First-principles data

Compound; Space group; Theory; Result; measured
NaSc(CN2)2; Pbcn; r2SCAN; "energy above the hull (EAH) 0.0 meV/atom; cohesive energy 5.78 eV per atom; density ρ 2.42 g/cm³"; -
C28H20Fe2N4O20Sr; P-1; r2SCAN+rVV10; "energy above the hull (EAH) 186 meV/atom; cohesive energy 5.34 eV per atom; density ρ 2.01 g/cm³"; -
YSeF; P4/nmm; r2SCAN; "energy above the hull (EAH) 26 meV/atom; cohesive energy 5.70 eV per atom; density ρ 5.84 g/cm³"; -
Ba7Rh(BO3)6; R-3; r2SCAN; "energy above the hull (EAH) 0.0 meV/atom; cohesive energy 6.18 eV per atom; density ρ 5.01 g/cm³"; -
MgHgSnS4; Imma; r2SCAN; "energy above the hull (EAH) 3 meV/atom; cohesive energy 3.22 eV per atom; density ρ 4.99 g/cm³; spin-orbit-corrected formation energy per atom -0.758 eV per atom"; -
KTi2Br8; P-1; r2SCAN+U+rVV10; "energy above the hull (EAH) 96 meV/atom; density ρ 3.37 g/cm³"; -
NbC2H6SeCl5; Cmc21; r2SCAN+rVV10; "energy above the hull (EAH) 20 meV/atom; cohesive energy 3.77 eV per atom; density ρ 2.48 g/cm³"; -
Cs6Au5Br; C2/m; r2SCAN; "energy above the hull (EAH) 55 meV/atom; cohesive energy 2.47 eV per atom; density ρ 5.33 g/cm³; spin-orbit-corrected formation energy per atom -0.534 eV per atom"; -
KLiTlI3; P21/m; r2SCAN+rVV10; "energy above the hull (EAH) 40 meV/atom; cohesive energy 2.76 eV per atom; density ρ 4.26 g/cm³; spin-orbit-corrected formation energy per atom -1.184 eV per atom"; -
Ba6YCu3O11; Cm; r2SCAN; "energy above the hull (EAH) 47 meV/atom; cohesive energy 5.15 eV per atom; density ρ 5.99 g/cm³"; -
AlIrF6; R-3; r2SCAN; "energy above the hull (EAH) 38 meV/atom; cohesive energy 4.66 eV per atom; density ρ 6.12 g/cm³; spin-orbit-corrected formation energy per atom -2.681 eV per atom"; -
C10H9BrN4S; P-1; r2SCAN+rVV10; "energy above the hull (EAH) 307 meV/atom; cohesive energy 4.82 eV per atom; density ρ 1.81 g/cm³"; -
Ra4Mn3AmO12; R-3m; r2SCAN+U; "energy above the hull (EAH) 0.0 meV/atom; density ρ 8.61 g/cm³; spin-orbit-corrected formation energy per atom -2.670 eV per atom"; -
calcite CaCO3; R-3c; r2SCAN; "energy above the hull (EAH) 0.0 meV/atom; cohesive energy 6.08 eV per atom; density ρ 2.71 g/cm³"; cohesive energy 2849.3 kJ/mol, or 5.9062 eV per atom (298 K, enthalpy of atomisation at 298.15 K), density 2.71 g/cm³ (calcite, at STP)
Na3Li3MnI8; R-3m; r2SCAN+U+rVV10; "energy above the hull (EAH) 9 meV/atom; density ρ 4.15 g/cm³; spin-orbit-corrected formation energy per atom -1.280 eV per atom"; -
RhSbS4; C2/m; r2SCAN+rVV10; "energy above the hull (EAH) 0.0 meV/atom; cohesive energy 3.95 eV per atom; density ρ 4.70 g/cm³; spin-orbit-corrected formation energy per atom -0.455 eV per atom"; -